{"compound": "Mg2 S1 Se1", "space_group": "Pca21, no. 29", "system": "2 + 2 superlattice", "method": "r2SCAN", "CBM effective mass [m₀]": 0.24}
{"compound": "Ca1 Se4 Sn1 Sr2", "space_group": "P2/m, no. 10", "method": "r²SCAN+rVV10", "second-order elastic constant C44 [GPa]": 41.5, "second-order elastic constant C55 [GPa]": 41.6, "second-order elastic constant C66 [GPa]": 30.7, "second-order elastic constant C15 [GPa]": -14.3, "second-order elastic constant C25 [GPa]": 14.0, "second-order elastic constant C35 [GPa]": 0.5}
{"compound": "La5Rh2In", "space_group": "I4/mcm", "method": "r2SCAN", "intraband plasma frequency [eV]": 2.34, "root-mean-square Fermi velocity [×10⁵ m/s]": 2.77, "λ × ρ0 [×10⁻¹⁶ Ω m²]": 27.4, "ħω_p,min [eV]": 1.86, "max. plasma freq. [eV]": 2.54, "ρλ along the most favorable axis [×10⁻¹⁶ Ω m²]": 23.7}
{"compound": "Ag14 Ge1 Zn1", "space_group": "Amm2, no. 38", "method": "r2SCAN", "DOS at the Fermi level [per eV per atom]": 0.30}
{"compound": "As2 Ti1 V1", "space_group": "P21/m, no. 11", "system": "double counting: fixed, bands: pbesol, kelvin: 600", "method": "PBEsol+DMFT at 600 K with a fixed double counting", "magnetic-ion share of the DMFT DOS at the gap edge where that share is smaller (0 if gapless or if a wide band sets the gap) [%]": 0.00}
{"compound": "CH2ClI", "space_group": "Pna21", "system": "at 4 GPa", "method": "HSE06+D3(BJ)", "calculated smallest direct gap [eV]": 4.015, "orientationally averaged effective hole mass (harmonic average) [m₀]": 1.272}
{"compound": "chalcopyrite-type CuPN2", "system": "substitutional S on the N site (SN)", "method": "r²SCAN with HSE06 band edges", "0–0 transition energy for hole capture starting from charge state -1 [eV]": 2.28, "Franck–Condon relaxation energy on hole trapping by the -1 charge state [eV]": 0.51, "mean phonon energy ħω for hole capture at q = -1 [meV]": 59, "classical hole capture barrier (q = -1) [eV]": 1.54, "peak photon energy emitted if hole capture by the -1 charge state is radiative [eV]": 1.77, "emission linewidth at 300 K for hole capture by the -1 charge state [eV]": 0.45}
{"compound": "Cr1 Hf1 Si1", "space_group": "P4/nmm, no. 129", "method": "r2SCAN", "total DOS at the Fermi energy calculated with SOC [per eV per atom]": 0.41, "atomisation energy per atom including spin-orbit effects [eV per atom]": 5.33}